BaFeZnGa2 (space group P4/mmm) by r2SCAN => unscreened plasma energy of free electrons 1.64 eV, least unscreened plasma energy over polarisations 1.48 eV, lowest plasmon 12.00 eV, sunlight absorbed by an opaque piece 50 %, daylight through a 10 nm film 23 %, width of hyperbolic range 0.00 eV
La<sub>2</sub>Pt<sub>4</sub>Al<sub>3</sub> (space group Cmce) by r2SCAN => unscreened plasma energy of free electrons 2.72 eV, least unscreened plasma energy over polarisations 2.43 eV, lowest plasmon 14.61 eV, plasmonic quality −ε1/ε2 at 633 nm 0.12, sunlight absorbed by an opaque piece 42 %, daylight through a 10 nm film 30 %